Simulation summary

We ran r2SCAN+rVV10 on Im-3m Cr(111) on P21/m V2O5(001) (remark: this method failed a lab check: work of separation) and found that its separation work is 3.86 J m⁻².